Computed values

Ir$_{4}$Pd (#87) by r²SCAN => unit cell volume (10 atoms) 143.0 Å³
Ba3Ag3Sn8 (C2/m) by r²SCAN => unit cell volume 803.9 Å³, number of formula units Z 2, volume per atom 28.71 Å³
ScAuZnAl (#216) by r2SCAN+D3(BJ)-ATM+SOC => conventional cell volume 265.3 Å³, number of atoms in the cell 16, volume per atom 16.58 Å³
Ti$_{3}$O (#167) by DFT-LDA => unit-cell volume (hexagonal axes) 309.3 Å³, number of formula units Z 6
ordered Zr$_{0.5}$Ti$_{0.5}$O$_{2}$ (#12) by rigid-ion Morse (force field) => unit-cell volume (24 atoms) 308.1 Å³, volume per atom 12.84 Å³
CdSiN$_{2}$ (#122) by GGA-PBEsol => volume of the conventional unit cell (16 atoms) 187.3 Å³, volume per atom 11.70 Å³
ThCuPO (#129) by r²SCAN => cell volume 125.8 Å³, number of atoms in the cell 8, volume per atom 15.73 Å³
PtSeBr$_{2}$ (#11) by r2SCAN+rVV10 => unit cell volume (8 atoms) 205.2 Å³
RhVS$_{4}$ (#62) by r2SCAN+rVV10 => volume of the unit cell 398.9 Å³, number of atoms in the cell 24
In$_{4}$Sb$_{3}$As (#215) by r2SCAN+rVV10 => unit cell volume 263.8 Å³, number of formula units Z 1
Zr$_{2}$CoCu (#11) by r²SCAN => cell volume (8 atoms) 135.1 Å³
WReO$_{6}$ (#123) by GGA-PBE => unit-cell volume (Z = 1) 109.7 Å³
BaPb$_{3}$ (#166) by GGA-PBEsol => unit cell volume (hexagonal axes, 36 atoms) 1168 Å³, volume per atom 32.45 Å³
TlInP$_{2}$Se$_{6}$ (#2) by r2SCAN+D3 (remark: D3 may have made this false) => unit-cell volume 535.6 Å³, number of formula units Z 2
NiSe$_{6}$Br$_{2}$ (#2) by rVV10 => volume of the unit cell 238.9 Å³, number of atoms in the cell 9
LaScAl$_{2}$ (#123) by r2SCAN+SOC => conventional cell volume 93.08 Å³, number of formula units Z 1